Task: estimate the r²SCAN result for intermetallic Rh2IrGa4 (Cmmm, No. 65).
Answer: bulk modulus B 184 GPa

Q: What does r²SCAN give for intermetallic La6Ag2Au (P-3m1, No. 164)?
A: The elastic stiffness constant C11 is 64.1 GPa, the elastic stiffness constant C12 is 37.9 GPa, the elastic stiffness constant C13 is 28.8 GPa, the elastic stiffness constant C33 is 79.1 GPa, the elastic stiffness constant C44 is 15.5 GPa and the elastic stiffness constant C14 is -1.0 GPa.

Q: What does r²SCAN give for Cr1 F1 Se2 Si1 (P4/mmm, No. 123)?
A: The d ln M/d ln V is 0.18 and the modulus of hydrostatic compression is 76.6 GPa.

Q: What does the bands' velocities (r2SCAN, with PBEsol's spin-orbit correction) give for InZr4Te8 (indium zirconium telluride) (P-3m1, No. 164) (spin-orbit: if heavy)?
A: The r2SCAN plasma frequency is 1.90 eV.